Simulation summary

CuAlGeS4 (No. 82), H(i) center / hybrid DFT (HSE06) / (+/−) charge transition level above the VBM 1.97 eV / (+/−) charge transition level below the CBM 1.00 eV
Ti3Ru2Cu (No. 123), +0.8% [001] uniaxial strain / DFT (r2SCAN) / calculated E_gap 0.00 eV
Ti8O15 (No. 1) / r2SCAN+U shifted to the HSE06 gap / principal refractive index at 589 nm (axis inclined 34° to c) 1.99 / RI at 589 nm (vibration direction 48° from b) 2.19 / refractive index at 589 nm in a direction 32° from the a axis 2.24
RbSb (No. 19), temperature: 600, carriers: holes, doping: 19 / AMSET, without screening, in r2SCAN with spin-orbit coupling / hole mobility at 600 K (AMSET) 2 cm²/Vs / thermoelectric power from AMSET for 10¹⁹ holes/cm³ at 600 K 465 μV K⁻¹ / p-type PF_max (AMSET, 600 K) 3.8 μW/(cm K²)
Ba4GaBi8 (No. 25) / r2SCAN+rVV10 / electronic density of states N(EF) with SO coupling 0.40 per eV per atom
TlBiO3 (No. 161) / hybrid DFT (HSE06) / calculated E_gap 2.75 eV
Al4TeSeS2 (R3m), at 4 GPa / vdW-DF3-opt2 / V/N 22.6 Å^3/atom
D03 Mn3Ga, at 6 GPa / hybrid DFT (HSE06) (remark: doubtful) / V/N 15.0 Å^3/atom
KSnP (No. 156) / WC / harmonic average of the effective mass of holes over crystal directions 0.432 m0
AgInI4 (I-4), at 3 GPa / DFT (r2SCAN) / calculated E_gap 1.99 eV
(NH4)2V3O8 (P4bm) / r2SCAN+U+rVV10 / NV (300 K) 4.7e+20 cm⁻³ / energy offset ΔE to the next same-spin valence band 0.00 eV / magnitude of the VBM offset between spin channels 2.12 eV
bixbyite indium oxide (No. 206), self-trapped electron polaron / DFT (r2SCAN) (remark: no self-trapped carrier was found) / trapping energy E_trap 0.00 eV
ZnTiO3 (zinc metatitanate) (No. 36), (010)-oriented surface, slab thickness = 13.7 Å / HISS / VBM depth below vacuum 7.73 eV
Ta2VPtN (No. 123) / DFT (r2SCAN) / interband ε2 at 3 eV 16 / interband ε2 at 5 eV 13
a-Se0.51Te0.4P0.09 / r2SCAN+rVV10 (remark: a learned potential made the glass; this method failed its lab check; its conductivities tend to be low) / AF thermal conductivity at 600 K 0.139 W/m-K
ScV2O6 (No. 8), start: HSE06 / spin-polarised G0W0@HSE06 / height of the lowest empty d state above the conduction band bottom from one-shot GW on top of HSE06 0.00 eV